First-principles data

r2SCAN meta-GGA predicts that NiCr5S8 (No. 10) has a shear modulus μ of 51.3 GPa, a Young's modulus of 127 GPa, a Poisson's ratio (μ) of 0.24, a mass density of 4.09 g/cm^3, a bulk modulus (K) of 81.4 GPa and an A^U of 0.21.

r2SCAN meta-GGA predicts that LaFeRhSi2 (No. 119) has a shear modulus μ of 68.2 GPa, a Young's modulus of 170 GPa, a Poisson's ratio (μ) of 0.24, a mass density of 6.81 g/cm^3, a bulk modulus (K) of 108 GPa and an A^U of 0.39.

r2SCAN meta-GGA gives AgCuHgSnTe4 (No. 82) a shear modulus μ of 17 GPa and a Young's modulus of 44 GPa.

r2SCAN meta-GGA predicts that ZrNiIrGa (I-4m2) has a shear modulus μ of 42.6 GPa, a Young's modulus of 119 GPa, a Poisson's ratio (μ) of 0.40, a mass density of 11.4 g/cm^3, a bulk modulus (K) of 191 GPa and an A^U of 7.8.

r2SCAN meta-GGA predicts that Mn3Ga (I4/mmm) has a shear modulus μ of 50 GPa.

r2SCAN meta-GGA predicts that BaInGe (P3m1) has a shear modulus μ of 29.5 GPa, a Young's modulus of 70.9 GPa, a Poisson's ratio (μ) of 0.20, a mass density of 5.66 g/cm^3, a bulk modulus (K) of 38.9 GPa and an A^U of 0.57.

r2SCAN meta-GGA gives Bi2InGaO6 (No. 14) a shear modulus μ of 62.5 GPa, a Young's modulus of 166 GPa, a Poisson's ratio (μ) of 0.33, a mass density of 9.13 g/cm^3, a bulk modulus (K) of 160 GPa and an A^U of 0.20.

r2SCAN meta-GGA gives HfZr3O (No. 221) a shear modulus μ of 73 GPa and a Young's modulus of 186 GPa.

r2SCAN meta-GGA gives HfNbONS2 (No. 4) a shear modulus μ of 66 GPa and a Young's modulus of 173 GPa.

r2SCAN meta-GGA gives Pr2Cd5 (Ibam) a shear modulus μ of 22 GPa and a Young's modulus of 58 GPa.

r2SCAN meta-GGA gives La3Ga3Si (No. 44) a shear modulus μ of 41.8 GPa, a Young's modulus of 102 GPa, a Poisson's ratio (μ) of 0.22, a mass density of 6.01 g/cm^3, a bulk modulus (K) of 59.7 GPa and an A^U of 0.16.

r2SCAN meta-GGA predicts that WPd5Cu4 (P4/mmm) has a shear modulus μ of 65.6 GPa, a Young's modulus of 176 GPa, a Poisson's ratio (μ) of 0.35, a mass density of 11.8 g/cm^3, a bulk modulus (K) of 189 GPa and an A^U of 2.4.

r2SCAN meta-GGA gives In3SnGeBiAs2 (No. 160) a shear modulus μ of 23 GPa and a Young's modulus of 60 GPa.

r2SCAN+rVV10 predicts that hafnium diselenide (No. 166) has a shear modulus μ of 18.4 GPa, a Young's modulus of 46.8 GPa, a Poisson's ratio (μ) of 0.27, a mass density of 7.20 g/cm^3, a bulk modulus (K) of 26.9 GPa and an A^U of 10. Experimentally, HfSe2 (P-3m1) has a density of 7.46 g/cm³.

r2SCAN+rVV10 predicts that Cu2HgSiTe2Se2 (No. 42) has a shear modulus μ of 23 GPa and a Young's modulus of 61 GPa.

r2SCAN meta-GGA predicts that TbPdGa2 (Cmcm) has a shear modulus μ of 54.2 GPa, a Young's modulus of 139 GPa, a Poisson's ratio (μ) of 0.28, a mass density of 9.16 g/cm^3, a bulk modulus (K) of 107 GPa and an A^U of 0.43.

r2SCAN meta-GGA gives Tl3W4O12 (No. 229) a shear modulus μ of 125 GPa and a Young's modulus of 318 GPa.

r2SCAN meta-GGA gives NaScB4 (No. 191) a shear modulus μ of 88 GPa and a Young's modulus of 212 GPa.

r2SCAN+rVV10 gives ZrTi4Te8 (No. 166) a shear modulus μ of 33.1 GPa, a Young's modulus of 80.9 GPa, a Poisson's ratio (μ) of 0.22, a mass density of 6.16 g/cm^3, a bulk modulus (K) of 48.5 GPa and an A^U of 0.49.

r2SCAN+U gives LaMnAl11O19 (No. 186) a shear modulus μ of 113 GPa, a Young's modulus of 286 GPa, a Poisson's ratio (μ) of 0.27, a mass density of 4.37 g/cm^3, a bulk modulus (K) of 203 GPa and an A^U of 0.09.

r2SCAN meta-GGA predicts that Mg2Zn3SeS4 (I-4m2) has a shear modulus μ of 27 GPa and a Young's modulus of 71 GPa.

r2SCAN meta-GGA predicts that Mg14ZnAl (Amm2) has a shear modulus μ of 22.8 GPa, a Young's modulus of 58.0 GPa, a Poisson's ratio (μ) of 0.27, a mass density of 2.09 g/cm^3, a bulk modulus (K) of 42.5 GPa and an A^U of 0.10.

r2SCAN meta-GGA gives ZrPd2Zn3 (No. 191) a shear modulus μ of 55.4 GPa, a Young's modulus of 147 GPa, a Poisson's ratio (μ) of 0.33, a mass density of 8.73 g/cm^3, a bulk modulus (K) of 144 GPa and an A^U of 0.11.

r2SCAN+rVV10 predicts that BaSr3Cu4 (No. 156) has a shear modulus μ of 10.2 GPa, a Young's modulus of 26.9 GPa, a Poisson's ratio (μ) of 0.31, a mass density of 4.30 g/cm^3, a bulk modulus (K) of 23.2 GPa and an A^U of 1.7.